Simulation summary

Task: estimate the r2SCAN+U result for Rb2KMnF6 (I4/mmm).
Answer: volume of the conventional unit cell 348.4 Å³ and number of formula units Z 2

Task: estimate the r2SCAN meta-GGA result for PaOs (Pm-3m).
Answer: volume of the conventional unit cell (2 atoms) 40.44 Å³

Q: What does WC give for FeNiP (P-62m)?
A: The volume of the conventional unit cell is 96.28 Å³, the number of formula units Z is 3 and the volume per atom is 10.70 Å³.

Task: estimate the r2SCAN+rVV10 result for KPd2As2 (C2/m).
Answer: volume of the conventional unit cell (10 atoms) 229.4 Å³

Task: estimate the PET-OMat-S (machine-learned potential) result for MoAs2 (Cmc2_1).
Answer: volume of the conventional unit cell 207.0 Å³ and number of formula units Z 4

Task: estimate the WC result for Co2FeAl (Fm-3m).
Answer: volume of the conventional unit cell (Z = 4) 180.1 Å³

Q: What does r2SCAN meta-GGA give for Ti2Ni (Fd-3m)?
A: The volume of the conventional unit cell (96 atoms) is 1420 Å³.

Q: What does r2SCAN meta-GGA give for ordered Mg0.5Cd0.5S (P3m1)?
A: The volume of the conventional unit cell (4 atoms) is 96.05 Å³.

Q: What does PBE+D4 give for tolbachite (CuCl2) (C2/m)?
A: The volume of the conventional unit cell is 129.6 Å³ and the number of atoms in the cell is 6.

Task: estimate the r2SCAN+rVV10 result for NH4InBr2 (P-4m2).
Answer: volume of the conventional unit cell (Z = 1) 124.0 Å³

Task: estimate the r2SCAN meta-GGA result for half-Heusler TbNiSb (F-43m).
Answer: volume of the conventional unit cell (12 atoms) 253.9 Å³

Q: What does r2SCAN+rVV10 give for In3CrNi2O6 (C2/m)?
A: The volume of the conventional unit cell is 292.2 Å³ and the number of formula units Z is 2.

Task: estimate the DFT (PBEsol) result for YScP2O8 (I-4m2).
Answer: volume of the conventional unit cell 268.5 Å³ and number of formula units Z 2

Q: What does PET-OMAD-S (machine-learned potential) give for CaScCu2Ga2 (P-3m1)?
A: The volume of the conventional unit cell is 108.3 Å³ and the number of atoms in the cell is 6.

Task: estimate the SevenNet-0 (machine-learned potential) result for Pd2LiBi (Fm-3m).
Answer: volume of the conventional unit cell (Z = 4) 283.4 Å³

Task: estimate the PET-OMAD-S+D3(BJ) (machine-learned potential) result for Na2InScSe4 (I-4) (remark: doubtful: it relaxed to a cell whose proportions differ from the given one's by over 8%).
Answer: volume of the conventional unit cell 421.8 Å³, number of atoms in the cell 16 and volume per atom 26.36 Å³

Q: What does r2SCAN meta-GGA give for K2HoMoO4(PO4) (Ibca)?
A: The volume of the conventional unit cell is 1631 Å³, the number of formula units Z is 8 and the volume per atom is 15.68 Å³.

Task: estimate the PET-MAD-S 1.6 (machine-learned potential) result for In2GaAl2N5 (I-4m2).
Answer: volume of the conventional unit cell 250.4 Å³ and number of atoms in the cell 20

Task: estimate the DFT-LDA result for Li2PtIn (F-43m).
Answer: volume of the conventional unit cell 241.1 Å³ and number of atoms in the cell 16

Task: estimate the r2SCAN+D4 result for MgO2 (Pa-3).
Answer: volume of the conventional unit cell 111.6 Å³ and number of formula units Z 4

Q: What does rVV10 give for SnH2Br2 (C2/c)?
A: The volume of the conventional unit cell (40 atoms) is 896.7 Å³.

Task: estimate the PET-OMat-S (machine-learned potential) result for In2Ga3P5 (Cm).
Answer: volume of the conventional unit cell 459.2 Å³ and number of formula units Z 2

Task: estimate the r2SCAN meta-GGA result for orthorhombic YF3.
Answer: volume of the conventional unit cell (16 atoms) 191.8 Å³ and volume per atom 11.99 Å³

Task: estimate the DFT (PBEsol) result for LaCaAu2Ga2 (C2/m).
Answer: volume of the conventional unit cell (12 atoms) 261.0 Å³